Within r²SCAN, Ba2MoO5 (Pna21) is found to have a volume of the conventional unit cell of 495.4 Å³, a number of formula units Z of 4 and a volume per atom of 15.48 Å³.
MgSnCu₄ (No. 216) was studied in HSE06, where its volume of the conventional unit cell equals 351.9 Å³ and its number of atoms in the cell equals 24.
Within PET-OMat-S+D3(BJ) (machine-learned potential), MnBi₂Se₂Te₂ (No. 160) is found to have a volume of the conventional unit cell (hexagonal axes, Z = 3) of 592.2 Å³.
TiZr₃SeTe₇ (No. 6) was studied in HSE06+D3(BJ), where its volume of the conventional unit cell equals 317.2 Å³ and its number of formula units Z equals 1.